CaSrSi in Pnma, temperature: 900 by a constant relaxation time in r2SCAN with spin-orbit coupling -> Seebeck coefficient S at 900 K and zero doping -314 μV/K